{"formula": "Al3AuY3", "sg": "C2/m", "xc": "r2SCAN", "C46 [GPa]": 3.4}
{"formula": "KHSe", "sg": "R3m", "xc": "HSE06", "bulk elastic modulus [GPa]": 13}
{"formula": "RuB4", "sg": "Pmmn", "xc": "r2SCAN", "bulk elastic modulus [GPa]": 280}
{"formula": "Ga3Al3Ni4V2", "sg": "I4/mmm", "xc": "MACE-MPA-0 (machine-learned potential)", "lowest optical-branch frequency at the BZ center (negative for an imaginary mode) [cm-1]": 78.51}
{"formula": "CsB9H14", "sg": "P-1", "case": "mobile electrons", "xc": "r2SCAN + SOC", "thermopower S with 1e+18 carriers/cm³ at 600 K [uV/K]": -731, "thermopower S with 1e+19 carriers/cm³ at 600 K [uV/K]": -533, "thermopower S with 1e+20 carriers/cm³ at 600 K [uV/K]": -334, "thermopower S with 1e+21 carriers/cm³ at 600 K [uV/K]": -134}
{"formula": "Sc2Te2Se", "sg": "Cc", "xc": "HSE06", "a [Å]": 12.30, "cell parameter along the b axis [Å]": 7.094, "unit-cell edge length c [Å]": 7.721, "ρ [g/cm3]": 4.990, "average nearest-neighbor distance [Å]": 2.774, "angle between the a and c axes of the conventional cell [°]": 123.1}
{"formula": "interface between YH2 and GaAs(001)", "xc": "r2SCAN with HSE06 band edges", "remark": "this method failed its lab check", "n-SBH [eV]": 0.30, "p-SBH [eV]": 0.93}
{"formula": "C14H11N3S2", "sg": "P-1", "xc": "r2SCAN+rVV10", "elastic shear modulus [GPa]": 6.4, "elastic modulus [GPa]": 16.9, "transverse contraction ratio": 0.31, "ρ [g/cm3]": 1.58, "bulk modulus [GPa]": 13.9, "universal elastic anisotropy index": 7.4}